First-principles data

GGA-PBEsol predicts that Cr3GeC (Cmcm) has a shear modulus G of 116 GPa and a Young's modulus of elasticity of 297 GPa.

r²SCAN predicts that Cs2LiYB6H24 (Fm-3) has a shear modulus G of 10.7 GPa, a Young's modulus of elasticity of 27.2 GPa, a Poisson ratio of 0.27, a volumetric mass density of 2.19 g/cc, an inverse volume compressibility of 19.9 GPa and an A^U of 0.70.

r²SCAN gives InZnZrMg (Pmmm) a shear modulus G of 57.8 GPa, a Young's modulus of elasticity of 141 GPa, a Poisson ratio of 0.22, a volumetric mass density of 6.27 g/cc, an inverse volume compressibility of 83.5 GPa and an A^U of 0.31.

r²SCAN predicts that NiLaBC (P4/nmm) has a shear modulus G of 65.6 GPa, a Young's modulus of elasticity of 170 GPa, a Poisson ratio of 0.30, a volumetric mass density of 6.60 g/cc, an inverse volume compressibility of 141 GPa and an A^U of 0.27.

r²SCAN gives Sc4Te3Se (Cmmm) a shear modulus G of 33.1 GPa, a Young's modulus of elasticity of 86.0 GPa, a Poisson ratio of 0.30, a volumetric mass density of 5.49 g/cc, an inverse volume compressibility of 70.9 GPa and an A^U of 1.9.

r²SCAN predicts that Nb6Ga3N2 (P63/mcm) has a shear modulus G of 66 GPa and a Young's modulus of elasticity of 177 GPa.

r²SCAN gives GaSc (Cmmm) a shear modulus G of 46.6 GPa, a Young's modulus of elasticity of 118 GPa, a Poisson ratio of 0.27, a volumetric mass density of 5.12 g/cc, an inverse volume compressibility of 84.5 GPa and an A^U of 1.0.

r²SCAN gives Al2Pd9Ta (P4/mmm) a shear modulus G of 75.9 GPa, a Young's modulus of elasticity of 201 GPa, a Poisson ratio of 0.33, a volumetric mass density of 11.2 g/cc, an inverse volume compressibility of 192 GPa and an A^U of 0.88.

r2SCAN+rVV10 predicts that fluorite-type radium fluoride has a shear modulus G of 22 GPa and a Young's modulus of elasticity of 59 GPa.

r²SCAN gives Pd3Rh2Fe5 (C2/m) a shear modulus G of 62 GPa and a Young's modulus of elasticity of 168 GPa.

r²SCAN gives MnWTa4 (P4/mmm) a shear modulus G of 85.7 GPa, a Young's modulus of elasticity of 229 GPa, a Poisson ratio of 0.34, a volumetric mass density of 16.3 g/cc, an inverse volume compressibility of 233 GPa and an A^U of 0.18.

r²SCAN predicts that Sr5Nb5O17 (Pnnm) has a shear modulus G of 66.1 GPa, a Young's modulus of elasticity of 167 GPa, a Poisson ratio of 0.26, a volumetric mass density of 5.26 g/cc, an inverse volume compressibility of 107 GPa and an A^U of 0.88.

r²SCAN predicts that HgAg2O2 (P43212) has a shear modulus G of 14 GPa and a Young's modulus of elasticity of 39 GPa.

r²SCAN predicts that PtNi4Zr (F-43m) has a shear modulus G of 104 GPa, a Young's modulus of elasticity of 268 GPa, a Poisson ratio of 0.29, a volumetric mass density of 11.3 g/cc, an inverse volume compressibility of 217 GPa and an A^U of 0.02.

r2SCAN+rVV10 gives Bi3Ba5 (P63/mcm) a shear modulus G of 16.0 GPa, a Young's modulus of elasticity of 40.0 GPa, a Poisson ratio of 0.25, a volumetric mass density of 6.18 g/cc, an inverse volume compressibility of 25.2 GPa and an A^U of 0.68. As measured, it has a density of 6.31 g/cm³ (Mn5Si3 type, X-ray diffraction).

r²SCAN gives CuRuHf2 (P4/mmm) a shear modulus G of 69.3 GPa, a Young's modulus of elasticity of 183 GPa, a Poisson ratio of 0.32, a volumetric mass density of 12.9 g/cc, an inverse volume compressibility of 167 GPa and an A^U of 0.05.

r2SCAN+rVV10 predicts that Y4SbTe3 (Cmmm) has a shear modulus G of 32.2 GPa, a Young's modulus of elasticity of 83.2 GPa, a Poisson ratio of 0.29, a volumetric mass density of 6.13 g/cc, an inverse volume compressibility of 66.3 GPa and an A^U of 3.2.

r²SCAN predicts that Co3Fe4Si3 (R3m) has a shear modulus G of 124 GPa and a Young's modulus of elasticity of 319 GPa.

r²SCAN gives V3Cr8Al (P3m1) a shear modulus G of 84.2 GPa, a Young's modulus of elasticity of 225 GPa, a Poisson ratio of 0.34, a volumetric mass density of 6.66 g/cc, an inverse volume compressibility of 231 GPa and an A^U of 0.14.

r²SCAN gives VTiZnLiN4 (I-4) a shear modulus G of 59 GPa and a Young's modulus of elasticity of 155 GPa.

r²SCAN gives MgBa4Sb3O12 (Im-3m) a shear modulus G of 88.1 GPa, a Young's modulus of elasticity of 217 GPa, a Poisson ratio of 0.23, a volumetric mass density of 6.65 g/cc, an inverse volume compressibility of 136 GPa and an A^U of 0.05.

r²SCAN gives Al6TaTi (P4/mmm) a shear modulus G of 109 GPa and a Young's modulus of elasticity of 254 GPa.

r2SCAN+U gives NiFe2V3(PO4)6 (P1) a shear modulus G of 46.8 GPa, a Young's modulus of elasticity of 126 GPa, a Poisson ratio of 0.35, a volumetric mass density of 3.46 g/cc, an inverse volume compressibility of 140 GPa and an A^U of 0.89.

r²SCAN gives AuTi4C2 (Cmcm) a shear modulus G of 107 GPa, a Young's modulus of elasticity of 270 GPa, a Poisson ratio of 0.26, a volumetric mass density of 7.32 g/cc, an inverse volume compressibility of 191 GPa and an A^U of 0.18.

r2SCAN+rVV10 gives C2H5N4O3PZn (P21/c) a shear modulus G of 10.6 GPa, a Young's modulus of elasticity of 27.3 GPa, a Poisson ratio of 0.29, a volumetric mass density of 2.21 g/cc, an inverse volume compressibility of 19.7 GPa and an A^U of 2.0.

r²SCAN gives SnGaPd4Mn2 (R-3m) a shear modulus G of 40.2 GPa, a Young's modulus of elasticity of 110 GPa, a Poisson ratio of 0.37, a volumetric mass density of 9.70 g/cc, an inverse volume compressibility of 144 GPa and an A^U of 3.4.

r2SCAN+U gives monoclinic vanadium sesquioxide a shear modulus G of 97.6 GPa, a Young's modulus of elasticity of 255 GPa, a Poisson ratio of 0.30, a volumetric mass density of 4.91 g/cc, an inverse volume compressibility of 215 GPa and an A^U of 0.18. In experiments on V2O3 (R-3c), the bulk modulus is 173.5 GPa. In experiments on V2O3 (rhombohedral, R-3c), the density is 4.82 g/cm³. In experiments on V2O3 (α-Al2O3 type (trigonal), R-3c), the shear modulus is 81.2 GPa (single crystal, 298 K, Hill average, ultrasonic pulse) and the Poisson's ratio is 0.294 (single crystal, 298 K, Hill average, ultrasonic pulse).

r²SCAN gives Al12AuMg16 (Cm) a shear modulus G of 27.0 GPa, a Young's modulus of elasticity of 69.7 GPa, a Poisson ratio of 0.29, a volumetric mass density of 2.68 g/cc, an inverse volume compressibility of 55.9 GPa and an A^U of 0.32.

r²SCAN gives W3Nb13 (Amm2) a shear modulus G of 30 GPa and a Young's modulus of elasticity of 85 GPa.

r2SCAN+rVV10 predicts that Sc15N17 (I4mm) has a shear modulus G of 142 GPa and a Young's modulus of elasticity of 339 GPa.

r2SCAN+U predicts that CrCaF5 (C2/c) has a shear modulus G of 35.6 GPa, a Young's modulus of elasticity of 93.2 GPa, a Poisson ratio of 0.31, a volumetric mass density of 3.14 g/cc, an inverse volume compressibility of 80.7 GPa and an A^U of 4.9.

r2SCAN+rVV10 gives SnGaRb (P63/mmc) a shear modulus G of 20 GPa and a Young's modulus of elasticity of 48 GPa.